rock-salt BaTe [Fm-3m], temperature: 300, bands: hse06, carriers: electrons, doping: 19 | AMSET (r2SCAN's bands fitted to HSE06's, with spin-orbit coupling) | Seebeck coefficient with 10¹⁹ electrons per cm³ at 300 K by AMSET: -286 μV/K | peak power factor with electrons at 300 K by AMSET: 21.0 μW/(cm K²) | peak figure of merit with electrons at 300 K for an assumed lattice: 0.43